| Formula | Space group | Theory | Remark | Net magnetic moment [μB/formula unit] |
|---|---|---|---|---|
| tetragonal YCd₂As | P4/mmm, #123 | DFT (r2SCAN) | - | 0.00 |
| karelianite (V₂O₃) | - | DFT (PBEsol) | not the ground state | 0.00 |
| Sr2Ga | C2/m | r2SCAN+rVV10 | - | 0.00 |
| rhombohedral Cs₃Cu₃As₂ | R3̄m, #166 | DFT (PBE) | - | 0.00 |
| orthorhombic EuZnIn | Imm2, #44 | hybrid DFT (HSE06) | another spin order may be lower | 7.19 |
| SnS2O7 | P21 | DFT (PBE) | - | 0.00 |
| β-BaV₂(P₂O₇)₂ | - | r2SCAN+U | the magnetic order is undecided | 4.00 |
| rhombohedral RbAc₄Sb₃S₂ | R3m, #160 | r2SCAN+rVV10 | - | 0.00 |
| hexagonal NaSnAs | P6₃mc, #186 | HSEsol | - | 0.00 |
| tetragonal CaMn₄Al₈ | I4/mmm, #139 | DFT (r2SCAN) | - | 0.00 |
| cubic Fe₃Si | Fm3̄m, #225 | r2SCANh | - | 7.15 |
| orthorhombic YZr | Pbcm, #57 | DFT (r2SCAN) | - | 0.2 |
| hexagonal Ba₃Fe₂TiO₉ | P6₃mc, #186 | r2SCAN+U | - | 0.00 |
| cubic Ti₃NbCo₈Al₄ | Pm3̄m, #221 | rSCAN | - | 5.00 |
| TiTaMnFe | P4mm | DFT (r2SCAN) | - | 0.15 |
| monoclinic Co₃Ni₅ | P2/m, #10 | DFT (r2SCAN) | - | 9.16 |
| tetragonal La₂FeIr₄Si₃ | P4̄m2, #115 | DFT (r2SCAN) | not the ground state | 2.60 |
| tetragonal Pd₂CoIn | I4/mmm, #139 | DFT (PBEsol) | - | 0.00 |
| monoclinic Ni₂TiS₄ | C2/m, #12 | DFT (r2SCAN) | - | 0.00 |
| monoclinic Tl₄PuS₄ | C2/m, #12 | r2SCAN+rVV10 | - | 4.00 |
| LaInO | P4/nmm | DFT (r2SCAN) | - | 0.00 |
| CrTiHfN3 | P3m1 | DFT (PBEsol) | not the ground state | 1.80 |
| tetragonal Ni₇GaAs₂ | I4/mmm, #139 | DFT (r2SCAN) | - | 0.00 |
| cubic vacancy-ordered double perovskite Rb₂TeI₆ | - | DFT (PBE) | - | 0.00 |
| orthorhombic Cu₂MnTiS₄ | Fmm2, #42 | HISS | - | 0.00 |
| Ba2PuTaO6 | Fm-3m | DFT (r2SCAN) | the magnetic order is undecided | 5.0 |
| hexagonal CoNi₄Pd₅ | P6̄m2, #187 | DFT (PBEsol) | doubtful; another spin order may be lower | 6.16 |
| monoclinic PmTaO₄ | P2/c, #13 | DFT (r2SCAN) | 4f moments left out | 0.00 |
| cubic Bi₃FeO | Pm3̄m, #221 | PBEsol+SOC | not the ground state; doubtful | 2.81 |
| rhombohedral NaAu₄Hg₂ | R3̄m, #166 | DFT (PBE) | - | 0.00 |
| tetragonal MnCu₂Zn | P4/mmm, #123 | hybrid DFT (HSE06) | - | 0.00 |
| tetragonal Co₅SiB₂ | I4/mcm, #140 | DFT (r2SCAN) | - | 5.45 |